DFT results

HSE06 with spin–orbit coupling predicts that BiAuOS (C2/m) has an undoped Seebeck coefficient at 300 K of 76 μV K⁻¹, an undoped Seebeck coefficient at 600 K of 57 μV K⁻¹ and an undoped Seebeck coefficient at 900 K of 45 μV K⁻¹.
r²SCAN predicts that Nd2Fe12P7 (P-6) has a resistivity–mean free path product along the worst axis of 70.4 ×10⁻¹⁶ Ω m².
r2SCAN+rVV10 predicts that CdUO2(TeO3)2 (C2/m) has an E_hull of 36 meV/atom, a cohesion energy of 4.82 eV/atom, a density of 6.63 g cm⁻³ and an energy of formation including the spin-orbit interaction of -1.893 eV/atom.
r2SCAN+U predicts that Ni2Sc2O5 (P-3m1) has a maximum on-site magnetic moment of 1.69 Bohr magnetons, a μ_0M_s of 0.00 T and a ferromagnetic stabilization energy relative to the lowest competing magnetic order of -47 meV per magnetic atom.